At the r2SCAN with HSE06 band edges level, interstitial Ag in Ag2CO3 [P21/m] (in equilibrium with the phases into which the crystal would decompose) (remark: further charges may be stable) shows a formation energy with Fermi level in mid gap of 1.82 eV.
According to r2SCAN with HSE06 band edges, I on Se's site in FeSbSe [P21/c] (in the growth that favours it most) has a formation energy with Fermi level in mid gap of 1.89 eV.
According to r2SCAN with HSE06 band edges, the O self-interstitial (O_i) in TlCd(NO2)3 [R3, #146] (in equilibrium with the phases into which the crystal would decompose) has a formation energy with Fermi level in mid gap of 1.49 eV.
According to r2SCAN+rVV10 with HSE06 band edges, a C-on-Sb substitution (C_Sb) in BaCaMgSbP [Cmc21, #36] (in the growth that favours it most) (remark: further charges may be stable) has a formation energy with Fermi level in mid gap of 2.90 eV.